Crystal  Symmetry  Method  Result
C4H13Na5O16P2  C2/c  r2SCAN+rVV10  energy above the hull (EAH) 75 meV per atom; cohesive energy Ec 4.45 eV atom⁻¹; density ρ 2.10 g/cm3
SnSbO2Br  Cmcm, orthorhombic  r2SCAN  energy above the hull (EAH) 81 meV per atom; cohesive energy Ec 3.79 eV atom⁻¹; density ρ 6.07 g/cm3; formation enthalpy with spin-orbit coupling -1.208 eV atom⁻¹
Y2Tc2O7  Fd-3m  r2SCAN  energy above the hull (EAH) 0.0 meV per atom; cohesive energy Ec 6.44 eV atom⁻¹; density ρ 6.04 g/cm3
CsTlBr3  R-3, rhombohedral  r2SCAN+rVV10  energy above the hull (EAH) 18 meV per atom; cohesive energy Ec 2.80 eV atom⁻¹; density ρ 5.01 g/cm3; formation enthalpy with spin-orbit coupling -1.261 eV atom⁻¹
YAtBr2  C2/m, monoclinic  r2SCAN+rVV10  energy above the hull (EAH) 5 meV per atom; density ρ 4.96 g/cm3; formation enthalpy with spin-orbit coupling -1.806 eV atom⁻¹
TlCoVS3  P21/m, monoclinic  r2SCAN  energy above the hull (EAH) 28 meV per atom; cohesive energy Ec 4.17 eV atom⁻¹; density ρ 5.52 g/cm3; formation enthalpy with spin-orbit coupling -0.755 eV atom⁻¹
K4H3Br  P-3m1, trigonal  r2SCAN+rVV10  energy above the hull (EAH) 54 meV per atom; cohesive energy Ec 2.20 eV atom⁻¹; density ρ 1.95 g/cm3
RbTl2CdBr5  I4/mcm  r2SCAN+rVV10  energy above the hull (EAH) 20 meV per atom; cohesive energy Ec 2.80 eV atom⁻¹; density ρ 5.71 g/cm3; formation enthalpy with spin-orbit coupling -1.177 eV atom⁻¹
RaEuCuFeO5  P4mm, tetragonal  r2SCAN+U  energy above the hull (EAH) 0.0 meV per atom; density ρ 7.90 g/cm3; formation enthalpy with spin-orbit coupling -2.259 eV atom⁻¹
Rb2LaBiTe4  P2/m, monoclinic  r2SCAN+rVV10  energy above the hull (EAH) 11 meV per atom; cohesive energy Ec 3.53 eV atom⁻¹; density ρ 5.42 g/cm3; formation enthalpy with spin-orbit coupling -1.190 eV atom⁻¹
Tl2PdF6  P-3m1, trigonal  r2SCAN  energy above the hull (EAH) 15 meV per atom; cohesive energy Ec 3.32 eV atom⁻¹; density ρ 7.30 g/cm3; formation enthalpy with spin-orbit coupling -1.770 eV atom⁻¹
Li2Co(PO4)F  Pnma, orthorhombic  r2SCAN+U  energy above the hull (EAH) 0.0 meV per atom; density ρ 3.44 g/cm3